DFT results

crystal; space group; theory; result
La10Bi3Te3; P-62m; r2SCAN+rVV10; "conventional cell volume 527.2 Å³; number of atoms in the cell 16"
rutile germanium oxide; -; LDA; "conventional cell volume 55.17 Å³; number of formula units Z 2; volume per atom 9.195 Å³"
tetragonal TiHfN2O; I4mm; PBEsol; "conventional cell volume 155.1 Å³; number of formula units Z 2"
orthorhombic Fe2BaOS2; Pmmn; r2SCAN; "conventional cell volume (Z = 2) 243.8 Å³; volume per atom 20.32 Å³"
PuB4; P4/mbm; r2SCAN; conventional cell volume (20 atoms) 204.6 Å³
monoclinic LiNaRb4B2P4; Cm; SevenNet-l3i5 (machine-learned potential); "conventional cell volume 711.6 Å³; number of formula units Z 2; volume per atom 29.65 Å³"
spinel zinc gallium oxide; -; HSE06; "conventional cell volume 579.0 Å³; number of atoms in the cell 56"
MnPt7; I4/mmm; r2SCAN; "conventional cell volume 242.7 Å³; number of atoms in the cell 16; volume per atom 15.17 Å³"
monoclinic Tl3RbCs2I6; C2/m; HSE06; conventional cell volume (Z = 2) 1217 Å³
cubic strontium metasilicate; Pm-3m; SevenNet-l3i5 (machine-learned potential); conventional cell volume (Z = 1) 50.42 Å³
trigonal NiCr2O3; P-3m1; PET-OMat-S (machine-learned potential); "conventional cell volume 62.56 Å³; number of atoms in the cell 6"
Hf2FeCoAl8; I4/mmm; PBEsol; "conventional cell volume 359.4 Å³; number of atoms in the cell 24"
trigonal K4Se3S; P3m1; r2SCAN; "conventional cell volume 264.5 Å³; number of atoms in the cell 8; volume per atom 33.06 Å³"
tetragonal MoHfO4; I4_1/amd; r2SCAN+U; "conventional cell volume 250.3 Å³; number of formula units Z 4"
ε-dititanium nitride; P4_2/mnm; r2SCAN; "conventional cell volume (6 atoms) 73.62 Å³; volume per atom 12.27 Å³"
monoclinic ScLaNa2SeS3; Pm; r2SCAN+rVV10; conventional cell volume (Z = 1) 185.9 Å³